Task: estimate the HSE06 result for Cs6UO6 (space group R-3).
Answer: computed bandgap energy 3.65 eV